Simulation summary

When monoclinic Au2ZnSiSe2S2 in No. 5 is calculated with r2SCAN, the n∞ (orientational average) is 2.693.
When tetragonal Na2AgPO4 in No. 121 is calculated with PBEsol, the n∞ (orientational average) is 1.720 and the birefringence (ne − no) is -0.146.
When rhombohedral perovskite KNbO3 (uniaxial strain ∥ [1-100]: +0.75%) is calculated with PBEsol, the n∞ (orientational average) is 2.347. In the lab, unstrained KNbO3 (Amm2) shows a refractive index of 2.3.